| compound | symmetry | method | result |
|---|---|---|---|
| SrSbO2Br | Cmcm | r2SCAN | electron effective mass along the c axis 0.53 m_0; electron effective mass along [010] 0.78 m_0; a-axis electron effective mass 0.90 m_0 |
| C5H8N4O6 | P-1, No. 2 | r²SCAN+rVV10 | effective mass mn* for electrons 27° away from [101] 2.0 m_0; effective mass mn* for electrons 17° away from [10−1] 4.0 m_0; electron effective mass at 2° from the normal to the ac plane 14 m_0 |
| Li2SrZrO4 | I-42m | r2SCAN | effective mass of conduction electrons within the a–b plane 0.75 m_0; electron effective mass along the c axis 0.69 m_0 |
| BiScO4 | P2/c, No. 13 | r2SCAN | electron effective mass along [010] 0.36 m_0; electron effective mass at 18° from the normal to the bc plane 0.37 m_0; electron effective mass in a direction tilted 18 degrees from the c axis 0.77 m_0 |
| TlBiBr4 | C2/c | r²SCAN+rVV10 | electron effective mass along [010] 0.37 m_0; electron effective mass in a direction tilted 18 degrees from the c axis 0.52 m_0; electron effective mass at 18° from the normal to the bc plane 2.0 m_0 |
| ordered Sr1.5Ca0.5NI | Cm, No. 8 | r²SCAN+rVV10 | electron effective mass along [010] 0.50 m_0; electron effective mass in a direction tilted 7 degrees from the c axis 0.51 m_0; electron effective mass at 7° from the normal to the bc plane 0.61 m_0 |
| GaPO4·H2O | C2/c, No. 15 | r2SCAN | effective mass mn* for electrons 11° away from [10−1] 0.46 m_0; electron effective mass along [010] 0.51 m_0; effective mass mn* for electrons 5° away from [101] 0.54 m_0 |
| KYGeSe4 | P2_1, No. 4 | r²SCAN+rVV10 | electron effective mass along [010] 0.48 m_0; effective mass mn* for electrons 3° away from the a axis 2.5 m_0; electron effective mass at 3° from the normal to the ab plane 26 m_0 |
| C10H16N6O6 | P2_1/c, No. 14 | r²SCAN+rVV10 | effective mass mn* for electrons 11° away from [101] 12 m_0; effective mass mn* for electrons 8° away from [10−1] 15 m_0; electron effective mass along [010] 18 m_0 |
| BeIn2S4 | I-42m, No. 121 | r2SCAN | effective mass of conduction electrons within the a–b plane 0.22 m_0; electron effective mass along the c axis 0.30 m_0 |
| Na4NiRuO6 | C2, No. 5 | r²SCAN+U | electron effective mass at 9° from the normal to the ab plane 9.1 m_0; electron effective mass along [010] 13 m_0 |
| C13H14OS | P-1, No. 2 | r²SCAN+rVV10 | electron effective mass me* (4° off the b-axis) 2.3 m_0; electron effective mass at 11° from the normal to the bc plane 2.6 m_0; electron effective mass in a direction tilted 16 degrees from the c axis 3.4 m_0 |
| CsTl2AcBr6 | R3, No. 146 | r²SCAN+rVV10 | effective mass of conduction electrons within the a–b plane 1.5 m_0; electron effective mass along the c axis 1.3 m_0 |
| NaLiReBr6 | P-31c | r²SCAN+rVV10 | effective mass of conduction electrons within the a–b plane 5.8 m_0; electron effective mass along the c axis 12 m_0 |
| KAsP2O8 | P-3, No. 147 | r2SCAN | effective mass of conduction electrons within the a–b plane 1.3 m_0; electron effective mass along the c axis 1.6 m_0 |
| orthorhombic perovskite MgTiO3 | Pnma | r2SCAN | a-axis electron effective mass 1.1 m_0; electron effective mass along the c axis 1.3 m_0; electron effective mass along [010] 1.3 m_0 |
| RbFeInF6 | C2, No. 5 | r²SCAN+U | electron effective mass along [010] 0.60 m_0; a-axis electron effective mass 0.60 m_0; electron effective mass along the c axis 0.76 m_0 |
| BiCu2InSe4 | I-42m, No. 121 | r²SCAN+rVV10 | effective mass of conduction electrons within the a–b plane 0.47 m_0; electron effective mass along the c axis 3.4 m_0 |
| Nd3TaO7 | C222_1, No. 20 | r2SCAN | electron effective mass along the c axis 0.84 m_0; electron effective mass along [010] 2.0 m_0; a-axis electron effective mass 3.7 m_0 |
| Li2CuTaSe4 | P-42m, No. 111 | r²SCAN+rVV10 | effective mass of conduction electrons within the a–b plane 0.80 m_0; electron effective mass along the c axis 1.3 m_0 |
| C22H18CdN8O8 | P-1, No. 2 | r²SCAN+rVV10 | effective mass mn* for electrons 2° away from [110] 6.2 m_0; effective mass mn* for electrons 12° away from [1−10] 8.4 m_0; electron effective mass in a direction tilted 10 degrees from the c axis 27 m_0 |
| La2MnFeO6 | P-1, No. 2 | r²SCAN+U | effective mass mn* for electrons 11° away from [011] 1.1 m_0; effective mass mn* for electrons 9° away from [1−10] 1.3 m_0; effective mass mn* for electrons 17° away from [11−1] 2.2 m_0 |
| C12H9CdCl2N3 | P-1, No. 2 | r²SCAN+rVV10 | electron effective mass me* (9° off the b-axis) 4.0 m_0; effective mass mn* for electrons 20° away from the a axis 11 m_0; electron effective mass at 16° from the normal to the ab plane 30 m_0 |
| ZnVCl4 | P2/m, No. 10 | r²SCAN+U+rVV10 | electron effective mass in a direction tilted 5 degrees from the c axis 1.0 m_0; conduction-band effective mass normal to that direction 0.49 m_0 |